{"compound": "beta-silver monoiodide", "space_group": "P6₃mc, hexagonal", "experiment": "C33 35.4 GPa (wurtzite, 298 K), C44 3.73 GPa (β, single crystal, 298 K, constant electric field), C66 3.99 GPa (wurtzite, 298 K)", "method": "SCAN", "elastic constant C33 [GPa]": 39.1, "elastic constant C44 [GPa]": 3.9, "elastic constant C66 [GPa]": 4.3}
{"compound": "barium tantalum oxide (Ba₂Ta₁₅O₃₂)", "space_group": "R3̄, rhombohedral", "method": "PBEsol", "elastic constant C33 [GPa]": 189.8, "elastic constant C44 [GPa]": 72.35, "Poisson's ratio (Hill average)": 0.275, "longitudinal speed of sound in a polycrystal [km/s]": 4.968, "transverse speed of sound in a polycrystal [km/s]": 2.770, "elastic Debye temperature [K]": 394.5}
{"compound": "rubidium cadmium phosphide (RbCdP)", "space_group": "P6̄m2, hexagonal", "method": "PBEsol", "elastic constant C33 [GPa]": 40.23, "elastic constant C44 [GPa]": 11.70, "Poisson's ratio (Hill average)": 0.247, "longitudinal speed of sound in a polycrystal [km/s]": 3.692, "transverse speed of sound in a polycrystal [km/s]": 2.140, "elastic Debye temperature [K]": 229.0}
{"compound": "CaYB4", "space_group": "P6/mmm", "method": "HSE06", "elastic constant C33 [GPa]": 318.9, "elastic constant C44 [GPa]": 120.5, "Poisson's ratio (Hill average)": 0.148, "longitudinal speed of sound in a polycrystal [km/s]": 9.058, "transverse speed of sound in a polycrystal [km/s]": 5.820, "elastic Debye temperature [K]": 827.8}